Simulation summary

r²SCAN predicts that amorphous Fe59B24Ni17 (remark: a learned potential made the glass) has a phonon entropy at 300 K of 2.90 k_B per atom and a zero point energy E<sub>ZP</sub> of 51.2 meV/atom.
r2SCAN+rVV10 predicts that BaCaRhGa (space group R3m) has a ΔE<sub>hull</sub> of 81 meV/atom, a cohesive energy of 3.80 eV atom⁻¹, an electronic DOS g(E<sub>F</sub>) of 0.68 per eV per atom, an unenhanced Sommerfeld coefficient γ of 6.44 mJ/(mol K²) and a volumetric mass density of 4.54 g/cc.
r2SCAN, harmonic gives NaCl (sodium chloride) (space group P6<sub>3</sub>/mmc, no. 194) an upper edge divided by lower edge of the lowest-frequency gap in the r2SCAN phonon spectrum (set to 1 without a gap) of 1, a vibrational zero-point energy at the r²SCAN level of 27.4 meV/atom and a harmonic vibrational entropy at 298 K from r2SCAN of 72.8 J/(mol K). When NaCl (Fm-3m) is measured, the standard entropy is 72.13 J/(mol K) (298.15 K).
r²SCAN gives La<sub>5</sub>RuAg intermetallic (space group C2/c, no. 15) a ΔE<sub>hull</sub> of 104 meV/atom, a cohesive energy of 4.26 eV atom⁻¹, an electronic DOS g(E<sub>F</sub>) of 0.91 per eV per atom, an unenhanced Sommerfeld coefficient γ of 15.05 mJ/(mol K²) and a volumetric mass density of 6.86 g/cc.
r2SCAN, harmonic, at constant volume predicts that ordered Na<sub>0.2</sub>Li<sub>0.8</sub>F (space group R-3m, no. 166) has a C<sub>V</sub>(298 K) from r2SCAN harmonic phonons of 41.2 J/(mol K).
r²SCAN gives BaRh<sub>3</sub>B<sub>2</sub> (barium rhodium boride) (space group P6/mmm, no. 191) a ΔE<sub>hull</sub> of 20 meV/atom, a cohesive energy of 5.61 eV atom⁻¹, an electronic DOS g(E<sub>F</sub>) of 0.29 per eV per atom, an unenhanced Sommerfeld coefficient γ of 4.02 mJ/(mol K²) and a volumetric mass density of 9.19 g/cc.
PBEsol+DMFT gives infinite-layer SrCuO2 (space group P4/mmm) (+1.5% uniaxial strain along [001], other dimensions held) a Sommerfeld coefficient γ of 2.788 mJ/(mol K²).
r²SCAN predicts that ScMnFeB2 (space group I-4m2) has a ΔE<sub>hull</sub> of 66 meV/atom, a cohesive energy of 5.34 eV atom⁻¹, an electronic DOS g(E<sub>F</sub>) of 0.39 per eV per atom, an unenhanced Sommerfeld coefficient γ of 4.55 mJ/(mol K²) and a volumetric mass density of 5.54 g/cc.
r2SCAN, quasi-harmonic to first order, at constant pressure, with the electrons' part, if any predicts that rock-salt NbC (space group Fm-3m, no. 225) has a r2SCAN isobaric heat capacity at 300 K of 38.4 J/(mol K). In experiments on NbC (Fm-3m), the heat capacity is 36.86 J/(mol K) (298.15 K).
r²SCAN predicts that Ti<sub>4</sub>Ru<sub>5</sub>In intermetallic (space group P4/mmm, no. 123) has a ΔE<sub>hull</sub> of 0.0 meV/atom, a cohesive energy of 5.97 eV atom⁻¹, an electronic DOS g(E<sub>F</sub>) of 0.23 per eV per atom, an unenhanced Sommerfeld coefficient γ of 5.4 mJ/(mol K²) and a volumetric mass density of 9.09 g/cc.
r²SCAN predicts that ordered W<sub>0.875</sub>Mo<sub>0.125</sub> (space group R-3m, no. 166) has a C<sub>V</sub>,m at 50 K of 5.6 J/(mol K), a C<sub>V</sub>,m at 100 K of 15.6 J/(mol K), a C<sub>V</sub>,m at 200 K of 22.0 J/(mol K), a C<sub>V</sub>,m at 298 K of 23.6 J/(mol K), a C<sub>V</sub>,m at 600 K of 24.6 J/(mol K) and a C<sub>V</sub>,m at 1000 K of 24.8 J/(mol K).
PBEsol+DMFT predicts that YRhC<sub>2</sub> (yttrium rhodium carbide) (space group C2, no. 5) has a Sommerfeld coefficient γ of 1.928 mJ/(mol K²).
PBEsol+DMFT predicts that Rh<sub>2</sub>NiCu<sub>4</sub> intermetallic (space group I4/mmm, no. 139) (on the lattice of Rh2NiZn4) has a Sommerfeld coefficient γ of 40.439 mJ/(mol K²).
PBEsol+DMFT predicts that MnWP<sub>2</sub> (manganese tungsten phosphide) (space group P6<sub>3</sub>/mmc, no. 194) has a Sommerfeld coefficient γ of 43.20 mJ/(mol K²).
r²SCAN predicts that CoRh<sub>5</sub>Pt<sub>6</sub> intermetallic (space group Immm, no. 71) has a ΔE<sub>hull</sub> of 18 meV/atom, a cohesive energy of 5.55 eV atom⁻¹, an electronic DOS g(E<sub>F</sub>) of 1.25 per eV per atom, an unenhanced Sommerfeld coefficient γ of 35.5 mJ/(mol K²), a volumetric mass density of 16.76 g/cc and a formation energy E<sub>f</sub> calculated with spin–orbit coupling (SOC) of -0.048 eV atom⁻¹.
PBEsol+DMFT gives ZrTaV2GeSi (space group P4mm) (1 + 1 superlattice) a Sommerfeld coefficient γ of 7.956 mJ/(mol K²).
r²SCAN gives TiNb<sub>2</sub>Mo intermetallic (space group Fm-3m, no. 225) a lowest Γ-point phonon frequency excluding acoustic modes (imaginary reported as negative) of 159.2 cm-1, a mean linear expansion coefficient α at 300 K of 7.415 ppm/°C, a Grüneisen coefficient at a temperature of 300 K of 1.667, a molar heat capacity at constant pressure and 300 K of 99.60 J/(mol K) and a 298.15 K entropy of 136.60 J/(mol K).
r²SCAN predicts that RbFeZrS<sub>3</sub> (rubidium iron zirconium sulfide) (space group Cmcm, no. 63) has a ΔE<sub>hull</sub> of 0.0 meV/atom, a cohesive energy of 4.77 eV atom⁻¹, an electronic DOS g(E<sub>F</sub>) of 0.23 per eV per atom, an unenhanced Sommerfeld coefficient γ of 3.30 mJ/(mol K²) and a volumetric mass density of 3.96 g/cc.
PBEsol+DMFT gives Sc<sub>3</sub>CoCu<sub>2</sub> intermetallic (space group P4/mmm, no. 123) a Sommerfeld coefficient γ of 15.174 mJ/(mol K²).
PBEsol predicts that chalcopyrite CdSiAs<sub>2</sub> (space group I-42d, no. 122) has a mean linear expansion coefficient α at 300 K of 4.606 ppm/°C, a Grüneisen coefficient at a temperature of 300 K of 0.584, a molar heat capacity at constant pressure and 300 K of 91.24 J/(mol K) and a 298.15 K entropy of 135.68 J/(mol K). Measurements on it find a standard entropy of 150.8 J/(mol K).
r2SCAN+rVV10 predicts that a-Si<sub>37.3</sub>Zr<sub>2</sub>O<sub>24.9</sub>N<sub>35.8</sub> (remark: a learned potential made the glass) has a phonon entropy at 300 K of 1.38 k_B per atom and a zero point energy E<sub>ZP</sub> of 107 meV/atom.
r²SCAN gives MgAg<sub>7</sub>Zn<sub>4</sub> intermetallic (space group P-1, no. 2) a ΔE<sub>hull</sub> of 21 meV/atom, a cohesive energy of 2.36 eV atom⁻¹, an electronic DOS g(E<sub>F</sub>) of 0.24 per eV per atom, an unenhanced Sommerfeld coefficient γ of 6.8 mJ/(mol K²) and a volumetric mass density of 8.86 g/cc.
r²SCAN gives MnPd7Au4 (space group P-1) a ΔE<sub>hull</sub> of 6 meV/atom, a cohesive energy of 4.00 eV atom⁻¹, an electronic DOS g(E<sub>F</sub>) of 0.48 per eV per atom, an unenhanced Sommerfeld coefficient γ of 13.4 mJ/(mol K²), a volumetric mass density of 13.93 g/cc and a formation energy E<sub>f</sub> calculated with spin–orbit coupling (SOC) of -0.204 eV atom⁻¹.
PBEsol+DMFT gives the (110) surface plane of HfPd<sub>2</sub>In intermetallic (space group P4/mmm, no. 123) (4.7 Å film) a Sommerfeld coefficient γ of 4.836 mJ/(mol K²).